Calculated properties

We ran DFT-r2SCAN on Y4Si12O5 [P-3m1, trigonal] and found that its crystallographic density D_x is 3.46 g cm⁻³, its signed distance to the hull of all other phases (positive above) is 32 meV atom⁻¹ and its E_coh per atom is 5.70 eV atom⁻¹.
When Sn3Pt4YSr2 [P-4m2, tetragonal] is calculated with DFT-r2SCAN, the crystallographic density D_x is 9.71 g cm⁻³.
We ran DFT-r2SCAN on GaBeLiAs2 [P-4m2, tetragonal] and found that its crystallographic density D_x is 4.42 g cm⁻³, its signed distance to the hull of all other phases (positive above) is 102 meV atom⁻¹ and its E_coh per atom is 3.22 eV atom⁻¹.
We ran DFT-r2SCAN on Ga2Ni3Mn [P-3m1, trigonal] (remark: elastically unstable) and found that its crystallographic density D_x is 8.55 g cm⁻³.
When amorphous Si57B43 oxide is calculated with r2SCAN+rVV10 (remark: a learned potential made the glass), the dens. is 2.032 g cm⁻³, the elastic modulus (E) is 43.535 GPa, the mean cation coordination number is 3.559, the bond length (mean) is 1.527 Å and the formation energy E_f is -2.793 eV atom⁻¹.
Measurements on LiF (Fm-3m) find a density of 2.6 g/cm³ (single crystal, 293 K) and a cohesive energy of 854.33 kJ/mol (298 K). When wurtzite LiF [P63mc] is calculated with DFT-r2SCAN, the crystallographic density D_x is 2.19 g cm⁻³, the signed distance to the hull of all other phases (positive above) is 32 meV atom⁻¹ and the E_coh per atom is 4.37 eV atom⁻¹.
In experiments on SiS2 (Ibam), the density is 2.04 g/cm³ (orthorhombic) and the cohesive energy is 4.21 eV per atom (heats of formation). When orthorhombic silicon disulfide [Ibam, orthorhombic] is calculated with DFT-r2SCAN, the crystallographic density D_x is 1.92 g cm⁻³, the signed distance to the hull of all other phases (positive above) is -440 meV atom⁻¹ and the E_coh per atom is 4.28 eV atom⁻¹.
When KCu2TaS4 [Ama2] is calculated with DFT-r2SCAN, the crystallographic density D_x is 4.17 g cm⁻³, the signed distance to the hull of all other phases (positive above) is -6 meV atom⁻¹ and the E_coh per atom is 4.56 eV atom⁻¹.
We ran DFT-r2SCAN on VTi2C3 [Immm, orthorhombic] and found that its crystallographic density D_x is 5.22 g cm⁻³, its signed distance to the hull of all other phases (positive above) is 22 meV atom⁻¹, its E_coh per atom is 6.98 eV atom⁻¹ and its DOS(E_F) is 0.34 per eV per atom.
We ran DFT-HSE06 on Al2B4As3P3 [Cm] and found that its crystallographic density D_x is 3.737 g cm⁻³, its average nearest-neighbor distance is 2.068 Å, its unit-cell parameter a is 18.58 Å, its b is 3.479 Å, its lattice constant c is 6.030 Å and its conventional unit-cell parameter β is 108.9 deg.
We ran r2SCAN+rVV10 on PbGe3Se4 [R3m, rhombohedral] and found that its crystallographic density D_x is 6.01 g cm⁻³, its signed distance to the hull of all other phases (positive above) is 77 meV atom⁻¹ and its E_coh per atom is 3.54 eV atom⁻¹.
We ran DFT-r2SCAN on amorphous Co68Zr19B13 (remark: a learned potential made the glass) and found that its dens. is 7.998 g cm⁻³ and its formation energy E_f is -0.087 eV atom⁻¹.